First-principles data

[HSEsol] Ru2SrSiP [I4mm]: density of states within about 0.2 eV of the Fermi level = 0.358 states/eV per atom
[r²SCAN+U] Cr3In2O8 [C2/m]: shear modulus = 66.3 GPa, Young's modulus = 178 GPa, Poisson ratio = 0.34, density = 5.88 g/cm³, hydrostatic bulk modulus = 185 GPa, universal anisotropy index = 0.73
[r2SCAN meta-GGA] PtIrZrMg [F-43m]: electrons per atom (filled shells, Zr 4d) = 3.1, band centre from the Fermi level (filled shells, Zr 4d) = -3.47 eV, electrons per atom (filled shells, Ir 5d) = 8.2, band centre from the Fermi level (filled shells, Ir 5d) = -2.93 eV, electrons per atom (filled shells, Pt 5d) = 9.1, band centre from the Fermi level (filled shells, Pt 5d) = -3.99 eV
[HLE16] SnGeSSe [Pm], [100], [001] shear strain component = +2.25%: mean electron effective mass = 0.36 electron masses
[r2SCAN meta-GGA] AgCaTeF [P4/nmm]: elastic constant (C11) = 101 GPa, elastic constant (C12) = 36.9 GPa, elastic constant (C13) = 42.6 GPa, elastic constant (C33) = 79.2 GPa, elastic constant (C44) = 27.7 GPa, elastic constant (C66) = 24.0 GPa
[r²SCAN shifted to the HSE06 gap] CuZnMo2O8 [P1]: onset of direct absorption at 1 per μm = 3.69 eV, calculated onset above band gap = 0.04 eV, onset of direct absorption at 10 per μm = 5.58 eV, direct absorption at 589 nm = 0.00 per μm, efficiency of an ideal solar cell 0.5 μm thick by direct absorption = 0.5 %
[r2SCAN meta-GGA] AlGa2ScN4 [P-4m2], under biaxial strain of -2% in the (110) plane: volume = 11.7 Å³ per atom
[vdW-DF] PdY [Cmcm]: lowest optical phonon at the zone centre (negative if imaginary) = 85.72 cm⁻¹
[r2SCAN meta-GGA] AlSc3 [Immm]: electrons per atom (filled shells, Sc 3d) = 1.9, band centre from the Fermi level (filled shells, Sc 3d) = -1.09 eV, electrons per atom (filled shells, Al 3p) = 2.7, band centre from the Fermi level (filled shells, Al 3p) = -2.05 eV
[r2SCAN meta-GGA] IrEuSi3 [I4mm]: compliances at 0 K (S11 + S12) = 5.01 1/TPa, compliances at 0 K (S13) = -1.84 1/TPa, compliances at 0 K (S33) = 5.75 1/TPa
[HSE06+SOC] WN2 [Fd-3m], electrons: Seebeck coefficient at 900 K (doping 1e+18 per cm³) = -517 μV/K, Seebeck coefficient at 900 K (doping 1e+19 per cm³) = -322 μV/K, Seebeck coefficient at 900 K (doping 1e+20 per cm³) = -147 μV/K
[r2SCAN meta-GGA] Fe3VTa4 [Pmmm]: sizes of spin moments (with spin-orbit coupling, V) = 0.50 μB